Calculated properties

r2SCAN+U+rVV10 predicts that TlSrMnBr5 (C2/c) has a ΔE<sub>hull</sub> of 90 meV per atom, a density of 4.31 g/cc and an E<sub>form</sub> (SOC) of -1.519 eV atom⁻¹.

r²SCAN gives Rb<sub>2</sub>Si<sub>4</sub>O<sub>9</sub> (#176) a number of electrons in occupied 4p states per Rb atom of 6.0, an occupied Rb 4p band centre relative to the VBM of -8.91 eV, a number of electrons in occupied 3p states per Si atom of 0.9, an occupied Si 3p band centre relative to the VBM of -5.21 eV, a number of electrons in occupied 2p states per O atom of 5.2 and an occupied O 2p band centre relative to the VBM of -3.06 eV.

r²SCAN gives U (Cmcm) a volume-normalised absorption cross-section of a small spherical particle in water over 400–700 nm of 7.0 μm²/μm³ and a volume-normalised absorption cross-section of a small spherical particle in water over 700–1350 nm of 2.2 μm²/μm³.

HSE06 + SOC predicts that holes in IrAsP (P21/c) has a Seebeck coefficient at 600 K and a carrier concentration of 1e+18 cm⁻³ of 564 μV/K, a Seebeck coefficient at 600 K and a carrier concentration of 1e+19 cm⁻³ of 368 μV/K, a Seebeck coefficient at 600 K and a carrier concentration of 1e+20 cm⁻³ of 191 μV/K and a Seebeck coefficient at 600 K and a carrier concentration of 1e+21 cm⁻³ of 90 μV/K.